{"compound": "Pt3Se4Te2", "space_group": "P3m1, no. 156", "system": "2D sheet, 2-layer", "method": "PBE+D3(BJ)", "cleavage energy [J/m²]": 0.83}
{"compound": "Bi3SbTe6", "space_group": "Cm, no. 8", "system": "2D sheet, 1-layer-thick film", "method": "r²SCAN+D3(BJ)", "cleavage energy [J/m²]": 0.31}
{"compound": "CaCdBr4", "space_group": "P2/m, no. 10", "system": "2D sheet, 3-layer", "method": "PBE+D3(BJ)", "cleavage energy [J/m²]": 0.20}
{"compound": "BiPTa2O4S4", "space_group": "Cm, no. 8", "system": "2D sheet, 2-layer", "method": "PBE+D3(BJ)", "cleavage energy [J/m²]": 0.38}